intermetallic CePd3Ga8 (R-3m) by r²SCAN → formation energy -0.58 eV/atom
ordered V2W2.5Mo0.5 (P4/mmm) by r²SCAN → formation energy -0.08 eV/atom
cesium lutetium sulfide (CsLu7S11) (Cmce) by HSE06+D3 → formation energy -2.29 eV/atom
Ga5AlN4P2 (P3m1) by DFT-LDA (remark: doubtful: it includes the strain energy of another functional's geometry) → formation energy -0.53 eV/atom
Cr2FeS3Se (Cm) by r²SCAN → formation energy -0.84 eV/atom
PtS3Se5Zr3 (P3m1) by HSE (remark: doubtful: it includes the strain energy of another functional's geometry) → formation energy -1.32 eV/atom
CdI2-type HfTe2 by r2SCAN+D3 → formation energy -0.99 eV/atom
intermetallic EuNi2Ga3 (Cmcm) by r²SCAN → formation energy -0.55 eV/atom